Al(101̄0) slab in R3̄m, film thickness 10.7 Å
functional: MEAM (force field)
surface energy: 0.75 J/m²
experimental value: Al (fcc, Fm-3m): mean surface energy 1.169 J/m² (polycrystal, ultrasonic measurement)

Ba2PdPt4Ga3 in P-4m2
functional: r2SCAN
states at the Fermi level per eV per atom of its element (Ba 5d): 0.34
states at the Fermi level per eV per atom of its element (Pd 4d): 0.33
states at the Fermi level per eV per atom of its element (Pt 5d): 0.28
states at the Fermi level per eV per atom of its element (Ga 4s): 0.073
states at the Fermi level per eV per atom of its element (Ga 4p): 0.42

RbHS in Cmcm, (001) in-plane biaxial strain of +2%, no out-of-plane cell relaxation
functional: r2SCAN
static dielectric constant: 6.1

Au₂ZnSnSeTe₃ in Cm
functional: HSE06
volume: 30.2 Å³ per atom

V2Ni6Rh in C2/m
functional: r2SCAN
mean Bader charge (V): 1.17 e
mean Bader charge (Ni): -0.28 e
mean Bader charge (Rh): -0.69 e

Hg₃H₂As₂O₈ in C2/c
functional: r²SCAN+rVV10
electron mass (at 4° from the normal to the ab plane): 0.36 m_e
electron mass (along b): 1.1 m_e
electron mass (at 4° from a): 1.8 m_e

MgBeSe₂ in I4̄2d, n-type carriers
functional: HSE06 with spin–orbit coupling
Seebeck coefficient at 300 K (doping 1e+18 per cm³): -369 μV/K
Seebeck coefficient at 300 K (doping 1e+19 per cm³): -182 μV/K
Seebeck coefficient at 300 K (doping 1e+20 per cm³): -53 μV/K

SnGeSe₂ in C2/m
functional: HSE06
remark: doubtful: it includes the strain energy of another functional's geometry
energy relative to the C2/m order: -3.923 meV/atom

tetragonal SrTiN₂ (001) on top of cubic ZnSe (110)
functional: r²SCAN+rVV10
work of separation: 0.803 J/m²
shortest distance across: 1.93 Å
interface dipole: -2.50 eV

ZnAl2GeN4 in I-42m, Ga on Ge's site
functional: HSE06
remark: further charges may be stable
transition level above valence band (+1/0): 0.09 eV
transition level below conduction band (+1/0): 4.13 eV
transition level above valence band (0/-1): 0.70 eV
transition level below conduction band (0/-1): 3.53 eV

Na₆PdF₈ in Fm3̄m
functional: HSE06
remark: the magnetic order is undecided
magnetic moment: 0.00 μB per atom

alpha-HfMo₂O₈, F-for-O substitution, crystallographic site 12i, (x, y, z) = (0.05, 0.36, 0.8)
functional: r²SCAN+rVV10 with HSE06 band edges
remark: further charges may be stable
unpaired electrons (charge +1): 0.00
unpaired electrons (charge 0): 1

MoTe4Br in P-1, holes
functional: r²SCAN with spin–orbit coupling
remark: The undoped crystal's own electrons and holes change the coefficient by 10 μV/K or more up to 10¹⁹ per cm³ at 900 K, and the second set's often at heavier doping and lower temperature too. Those values, of which some even have their sign reversed, hang on the gap, and on giving electrons and holes the same relaxation time. r2SCAN usually makes a gap too narrow. HSE06 gives these bands a gap of 1.29 eV
Seebeck coefficient at 900 K (doping 1e+18 per cm³): -5 μV/K
Seebeck coefficient at 900 K (doping 1e+19 per cm³): 484 μV/K
Seebeck coefficient at 900 K (doping 1e+20 per cm³): 319 μV/K
Seebeck coefficient at 900 K (doping 1e+21 per cm³): 129 μV/K

SrGeF in R3̄m
functional: r2SCAN
shear modulus: 38.2 GPa
Young's modulus: 94.6 GPa
Poisson ratio: 0.24
density: 4.76 g/cm³
hydrostatic bulk modulus: 59.9 GPa
universal anisotropy index: 0.24

BiGa₂AlO₆ in C2/c
functional: r2SCAN
remark: has imaginary modes
electronic permittivity: 3.85
ionic permittivity: 19.6
refractive index: 1.96
birefringence: 0.087
reflectance below the gap: 0.105
electronic polarisability: 15.7 Å³ per formula unit

Rb₂KHTe in P4/mmm
functional: r²SCAN+rVV10
theoretical least direct gap: 3.21 eV
theoretical band gap with spin-orbit coupling: 2.68 eV

Ba₃Zn₅In₂O₁₁ in F4̄3m
functional: r2SCAN
formation energy: -2.07 eV per atom

CsCoF₃ in C2/m, temp. 300 K
functional: r²SCAN+U
lattice thermal conductivity within one 100 nm grain (a): 1.3 W/(m K)
lattice thermal conductivity within one 100 nm grain (b): 1.3 W/(m K)
lattice thermal conductivity within one 100 nm grain (c): 1.8 W/(m K)

CdGeN₂ in R3̄m
functional: PET-OMat-S (machine-learned potential)
lowest optical phonon at the zone centre (negative if imaginary): -90.26 cm⁻¹

Sc₄Hf₃O₁₂ in P1̄
functional: r2SCAN
volume: 11.6 Å³ per atom

K₂SnSbCl in P3m1
functional: r²SCAN+rVV10
bulk modulus: 24 GPa

Ba₂Ag(100) slab in I4/mmm, film thickness 12.2 Å
functional: N12
work function: 2.40 eV

Li₂Pt in P6/mmm
functional: r2SCAN
wavelength (dip in reflectance): 700 nm
reflectance (dip in reflectance): 48 %

K2SrP4O12 in I-4, interstitial K
functional: DD-RSH-CAM
remark: further charges may be stable
transition level above valence band (+1/0): 9.45 eV
transition level below conduction band (+1/0): 1.26 eV